DFT results

| crystal | space group | theory | remark | result |
|---|---|---|---|---|
| AgCrO<sub>4</sub> (silver chromium oxide) | P-1 | HSE06 | - | unit cell volume (Z = 2) 193.4 Å³ |
| NaGdMgWO6 | P21 | r2SCAN | - | unit cell volume 231.4 Å³; number of formula units Z 2 |
| zinc blende HgSe | - | Stillinger-Weber (force field) | - | conventional cell volume 225.2 Å³; number of formula units Z 4 |
| Ba2MgTe3O12 | R-3m | r2SCAN | - | cell volume V (hexagonal axes) 786.8 Å³; number of atoms in the cell 54 |
| HfRb<sub>2</sub>Cl<sub>2</sub>I<sub>4</sub> | C2/m | HSE06 | - | unit cell volume (18 atoms) 731.3 Å³; volume per atom 40.63 Å³ |
| Rb<sub>2</sub>ClF | P4/mmm | PBEsol | - | unit cell volume 119.1 Å³; number of formula units Z 1 |
| Li<sub>2</sub>BiNbO<sub>6</sub> (lithium bismuth niobium oxide) | R-3 | AM05 | - | unit cell volume (hexagonal axes, Z = 3) 339.6 Å³ |
| InAs (indium arsenide) | P4<sub>2</sub>/mnm | r2SCAN | - | unit-cell volume 240.4 Å³; number of formula units Z 4 |
| TaTe<sub>2</sub> (tantalum telluride) | C2/c | r²SCAN+D4 | - | cell volume V (156 atoms) 4543 Å³ |
| L11 PtPd | R-3m | PET-MAD-S 1.6 (machine-learned potential) | - | unit cell volume (hexagonal axes) 90.68 Å³; number of atoms in the cell 6; volume per atom 15.11 Å³ |
| GeBi4Te7 | P-3m1 | GFN1-xTB (tight binding) | - | volume of the unit cell 346.6 Å³; number of atoms in the cell 12; volume per atom 28.88 Å³ |
| MgIn3O | Pm-3m | HSE06 | - | volume of the conventional unit cell 112.6 Å³; number of atoms in the cell 5 |
| Cs<sub>3</sub>V<sub>2</sub>Cl<sub>9</sub> (cesium vanadium chloride) | P6<sub>3</sub>/mmc | r²SCAN+U | - | unit cell volume (Z = 2) 840.6 Å³ |
| HgCd<sub>3</sub>S<sub>2</sub>Te<sub>2</sub> | R3m | Stillinger-Weber (force field) | - | unit-cell volume (hexagonal axes) 697.6 Å³; number of formula units Z 3 |
| MgHg2S3 | P-3m1 | r2SCAN | - | volume of the unit cell 120.5 Å³; number of formula units Z 1 |
| monoclinic wolframite-type CuWO4 | P2/c | HSE12 | not the ground state | unit cell volume 130.7 Å³; number of atoms in the cell 12 |
| Mg2Cd2HgSeTe4 | Cm | vdW-DF-cx | - | cell volume (20 atoms) 655.8 Å³; volume per atom 32.79 Å³ |
| Cu<sub>4</sub>Ge (copper germanide) | I4/m | r²SCAN-L | - | unit-cell volume 125.0 Å³; number of atoms in the cell 10 |
| Cu<sub>4</sub>Ge<sub>2</sub>SeS<sub>5</sub> | P1 | r²SCAN+D3(BJ)-ATM | - | unit cell volume 222.6 Å³; number of formula units Z 1; volume per atom 18.55 Å³ |
| ordered AlP<sub>0.2</sub>As<sub>0.8</sub> | R3m | PBE | - | unit cell volume (hexagonal axes) 689.4 Å³; number of atoms in the cell 30 |
| NaBa<sub>2</sub>AgB<sub>2</sub>O<sub>6</sub> | P2<sub>1</sub>/c | r2SCAN | - | unit cell volume (Z = 4) 728.2 Å³ |
| PbCdTe<sub>2</sub> (lead cadmium telluride) | C2/m | SevenNet-0 (machine-learned potential) | - | unit cell volume (24 atoms) 769.8 Å³ |
| Na4TaN3 | Ibca | r2SCAN | - | volume of the conventional unit cell 937.6 Å³; number of formula units Z 8 |
| WMo3N2 | Pmm2 | LDA | - | volume of the unit cell 139.8 Å³; number of atoms in the cell 12; volume per atom 11.65 Å³ |
| Fe6NiPtN2 | Fm-3m | PET-OMat-S (machine-learned potential) | - | unit-cell volume (Z = 4) 446.6 Å³ |
| Co<sub>2</sub>CaSbN | Cmcm | r2SCAN | - | unit cell volume (20 atoms) 311.4 Å³ |
| Cd4S3Te | R-3m | LDA | - | unit cell volume (hexagonal axes) 508.7 Å³; number of formula units Z 3; volume per atom 21.20 Å³ |
| VTaP<sub>2</sub>O<sub>10</sub> | P4mm | PET-OMat-S (machine-learned potential) | - | conventional cell volume (14 atoms) 169.4 Å³ |
| α-ZrNI | Pmmn | r²SCAN+rVV10 | - | unit cell volume 145.6 Å³; number of formula units Z 2; volume per atom 24.26 Å³ |
| CsK<sub>2</sub>LaI<sub>6</sub> (cesium potassium lanthanum iodide) | R3 | r²SCAN+rVV10 | - | conventional cell volume (hexagonal axes) 1516 Å³; number of formula units Z 3 |
| La2Au2GeIn | P3m1 | PBE | - | cell volume (6 atoms) 153.1 Å³ |
| C15 Al<sub>2</sub>Sc | - | r2SCAN | - | volume of the conventional unit cell (Z = 8) 431.5 Å³; volume per atom 17.98 Å³ |